Mg12 Tc1 Te16 Zn3 (I-43m, no. 217) by r2SCAN+rVV10 => volume of the conventional unit cell 2072 Å³, number of formula units Z 2
C5 Ge1 Si4 (R3m, no. 160) by DFT (PBEsol) => volume of the conventional unit cell (hexagonal axes) 329.8 Å³, number of atoms in the cell 30
O6 Si2 Ti1 (C222, no. 21) by rigid-ion Morse (force field) => volume of the conventional unit cell (18 atoms) 279.3 Å³
Au1 Cu3 Mg2 (R-3m, no. 166) by DFT (r2SCAN) => volume of the conventional unit cell (hexagonal axes) 273.2 Å³, number of formula units Z 3, volume per atom 15.18 Å³
C2 Sr1 (P4_2/mnm, no. 136) by r2SCAN+rVV10 => volume of the conventional unit cell (Z = 2) 122.2 Å³
metacinnabar (HgS) by PBEsol+U => volume of the conventional unit cell 203.8 Å³, number of formula units Z 4
Ruddlesden-Popper Sr2TiO4 by WC => volume of the conventional unit cell (Z = 2) 188.7 Å³
B1 C3 Ce3 (P4/mmm, no. 123) by DFT (r2SCAN) => volume of the conventional unit cell 110.9 Å³, number of atoms in the cell 7, volume per atom 15.84 Å³
La1 O1 Ti1 Y2 (P4/mmm, no. 123) by SevenNet-0 (machine-learned potential) => volume of the conventional unit cell (5 atoms) 123.2 Å³, volume per atom 24.64 Å³
In4Hf3O12 (P-1) by DFT (r2SCAN) => volume of the conventional unit cell (19 atoms) 233.5 Å³
Pb6Se3STe2 (C2) by DFT (PBEsol) => volume of the conventional unit cell 709.7 Å³, number of atoms in the cell 24, volume per atom 29.57 Å³
Bi1 In3 Ni8 (P-6m2, no. 187) by DFT (PBE) => volume of the conventional unit cell 174.5 Å³, number of formula units Z 1, volume per atom 14.54 Å³
MnRh2Ga4 (P4/mmm) by DFT (r2SCAN) => volume of the conventional unit cell (7 atoms) 104.8 Å³
Sc5Ni2Ga5 (C2/m) by DFT (r2SCAN) => volume of the conventional unit cell 415.9 Å³, number of formula units Z 2, volume per atom 17.33 Å³
Hf4 Se8 Te2 Zr1 (P3m1, no. 156) by r2SCAN+rVV10 => volume of the conventional unit cell (15 atoms) 396.0 Å³
Al3 As1 P2 (P6_3mc, no. 186) by DFT (r2SCAN) => volume of the conventional unit cell (12 atoms) 255.7 Å³
Ba4In2Te3Se5 (P1) by PET-OMAD-S (machine-learned potential) => volume of the conventional unit cell 461.0 Å³, number of formula units Z 1
Cs1 K1 S1 (P4_2/mmc, no. 131) by SG4 => volume of the conventional unit cell (6 atoms) 234.6 Å³
AuGaZrO4 (C2/m) by r2SCAN+rVV10 => volume of the conventional unit cell (Z = 4) 393.7 Å³
fcc Au by DFT (r2SCAN) => volume of the conventional unit cell (4 atoms) 70.14 Å³, volume per atom 17.54 Å³
C1 La1 Mo2 Si2 (P4/mmm, no. 123) by DFT (r2SCAN) => volume of the conventional unit cell 98.34 Å³, number of atoms in the cell 6
Gd1 Sn1 (Pm-3m, no. 221) by hybrid DFT (HSE06) => volume of the conventional unit cell (Z = 1) 55.42 Å³
anatase TiO2 by DFT (PBEsol) => volume of the conventional unit cell (Z = 4) 136.2 Å³
Li1 Mg14 Ti1 (Amm2, no. 38) by SevenNet-0 (machine-learned potential) => volume of the conventional unit cell (32 atoms) 710.4 Å³, volume per atom 22.20 Å³